DFT results

Calculations on In2Ti2O7 in C2/m (+1% biaxial strain in the (001) plane) with HLE17 yield a calculated smallest direct gap of 3.624 eV.